Computed values

[r2SCAN+rVV10] C3H2K2O5 [P21/c]: energy spacing of the two uppermost valence bands = 0.00 eV
[DFT-r2SCAN] ScInO3 [No. 62]: energy spacing of the two uppermost valence bands = 0.04 eV